Computed values

Cs2Ge2O3 (I2_13); PBE0; bandgap calculated with the PBE0 hybrid functional 3.05 eV